Simulation summary

crystal	symmetry	method	atomic volume [Å³/atom]
Li7 O6 Ta1	R3	HSE06 hybrid DFT	9.1
K2LiInBr6	P21/c	r²SCAN+rVV10	29.1